{"compound": "CdMn2O4", "space_group": "Fddd", "method": "PBE+U", "net magnetic moment [μB per formula unit]": 0.00}